Simulation summary

Compound, Symmetry, System, Theory, Remark, Enthalpy of dissolution of the solute from its elemental form [eV]
cubic antiperovskite Ba3SnO, -, S as a dilute alloying solute, r2SCAN+rVV10, it replaces O; with a chemical potential of -6.01 eV for the replaced atom, -3.78
hexagonal ZrP, #194, Si as a dilute alloying solute, r²SCAN, it replaces P; with a chemical potential of -2.41 eV for the replaced atom, -0.72